First-principles data

compound & space group & system & method & remark & result & experiment \\
\hline
orthorhombic Au$_{3}$Ag$_{2}$Cu$_{2}$ & #65 & - & r²SCAN & - & Drude plasma frequency 7.81 eV; RMS Fermi velocity 11.8 ×10⁵ m/s; product of electrical resistivity ρ and carrier mean free path λ 9.77 ×10⁻¹⁶ Ω m²; minimum plasma frequency 7.20 eV; maximum plasma frequency 8.16 eV; resistivity–mean free path product along the best axis 8.75 ×10⁻¹⁶ Ω m² & - \\
Ba2Pd3 & Cmce & - & r²SCAN & - & calculated bandgap 0.0 eV & - \\
triclinic C$_{12}$H$_{11}$CuIN$_{3}$O & #2 & - & r2SCAN+rVV10 & - & elastic constant C$_{44}$ 5.7 GPa; elastic constant C$_{55}$ 4.9 GPa; elastic constant C$_{66}$ 9.4 GPa; elastic constant C$_{14}$ 1.1 GPa; elastic constant C$_{15}$ 2.1 GPa; elastic constant C$_{16}$ 3.6 GPa & - \\
monoclinic Cu$_{4}$Ca$_{3}$Si$_{2}$ & #12 & - & r²SCAN & - & silicon electric field gradient (V$_{zz}$) -0.72 ×10²¹ V/m²; Si quadrupolar asymmetry parameter η$_{Q}$ 0.22 & - \\
rhombohedral CdPb$_{4}$F$_{10}$ & #166 & - & r²SCAN & - & cadmium electric field gradient (V$_{zz}$) -6.16 ×10²¹ V/m²; Cd quadrupolar asymmetry parameter η$_{Q}$ 0.00 & - \\
Rb2Sc2HfS6 & C2/m & - & r2SCAN+rVV10 & - & electron band mass 0.78 m0 & - \\
monoclinic ScYSrTe$_{4}$ & #10 & +2.4% biaxial strain in the (001) plane & PBEsol & - & lowest optical-branch frequency at the BZ center (negative for an imaginary mode) 44.70 cm⁻¹ & - \\
monoclinic CuP$_{2}$Se & #12 & - & r²SCAN & - & shear modulus 16 GPa; E 42 GPa & - \\
tetragonal ZnAuMg & #107 & - & r²SCAN & - & mean Bader charge on magnesium atoms 1.61 e; mean Bader charge on gold atoms -1.48 e; mean Bader charge on zinc atoms -0.12 e & - \\
Al6P2As3Sb & Pmm2 & neutral F interstitial, 24-atom cell & r²SCAN & - & calculated max. energy gap near E$_{F}$ 0.667 eV; calculated gap between the highest occupied and lowest unoccupied levels 0.000 eV & - \\
tetragonal Ni$_{2}$TiGe$_{2}$ & #139 & - & r²SCAN & - & DOS within ~0.4 eV of E$_{F}$ 0.737 states/eV per atom & - \\
tetragonal SnSi$_{2}$As$_{4}$ & #111 & - & HSE06 & - & calculated E$_{g}$^dir 0.49 eV; calculated electronic band gap E$_{g}$ with SOC included 0.31 eV; calculated smallest direct gap including spin–orbit coupling (SOC) 0.44 eV & - \\
orthorhombic SnTiS$_{3}$ & #62 & - & HSE06 with spin–orbit coupling & - & thermopower S (undoped, a direction, 600 K) 667 μV K⁻¹; thermopower S (undoped, a direction, 900 K) 450 μV K⁻¹; intrinsic b-axis thermopower at 600 K -237 μV K⁻¹; intrinsic b-axis thermopower at 900 K -160 μV K⁻¹; thermopower S (undoped, c direction, 600 K) 682 μV K⁻¹; thermopower S (undoped, c direction, 900 K) 488 μV K⁻¹ & - \\
orthorhombic Al$_{9}$Co$_{4}$Ti$_{11}$ & #65 & - & r²SCAN & - & mean Bader charge on titanium atoms 1.05 e; mean Bader charge on cobalt atoms -2.10 e; mean Bader charge on aluminum atoms -0.35 e & - \\
rhombohedral ErTlS$_{2}$ & #166 & at 300 K & r2SCAN+rVV10 & - & percentage ratio of third-order to harmonic forces under classical thermal sampling 20; percentage contribution of four-phonon processes to the scattering of heat-carrying phonons 23; percent of lattice heat conduction due to interband phonon tunneling 5 & - \\
hexagonal Rh & #194 & -1% biaxial strain in the (0001) plane & r²SCAN & - & ρ(300 K) 7 micro-ohm cm & unstrained Rh (Fm-3m): resistivity 4.3 μΩ cm (polycrystal, 273.2 K) \\
FrNpSe3 & Pm-3m & - & HSE06 & - & calculated E$_{g}$ (one spin channel) 3.00 eV & - \\
tetragonal Ir$_{2}$RhTi & #123 & - & r²SCAN & - & average interband dielectric loss factor ε″ over the 800–2500 nm band 35 & - \\
bixbyite In$_{2}$O$_{3}$ & - & pair made of a vacant O site and a Si-on-In substitution & r²SCAN & - & association energy (energy released on pairing) for Si$_{In}^{•}$ + Va$_{O}^{••}$ -> (Si$_{In}$-Va$_{O}$)$^{•••}$ 0.45 eV & - \\
MgCd5S4Te2 & Cm & Cu substituting for Cd (site 3 of 5), 1 in 15 & HSE06 & doubtful & substitution energy 1.5 eV & - \\
orthorhombic FeMo$_{3}$Ta$_{4}$ & #47 & - & r²SCAN & - & mean Bader charge on tantalum atoms 0.64 e; mean Bader charge on molybdenum atoms -0.60 e; mean Bader charge on iron atoms -0.76 e & - \\
Pd$_{0.25}$Rh$_{0.75}$Te & #194 & randomly substituted solid solution & r²SCAN & - & enthalpy of formation -0.3 eV per atom & - \\
amorphous Hf$_{0.71}$Zr$_{0.22}$Al$_{0.07}$O$_{1.965}$ & - & - & r2SCAN with HSE06's shift & a learned potential made the glass & calculated Tauc band gap 5.353 eV; n at 633 nm 2.106 & - \\
triclinic Ga$_{4}$Cu$_{3}$AgSe$_{8}$ & #1 & - & HSE06 with spin-orbit coupling where it matters, averaged at 300 K, over all directions & - & average effective mass of holes with the HSE06 hybrid functional 0.60 m0 & - \\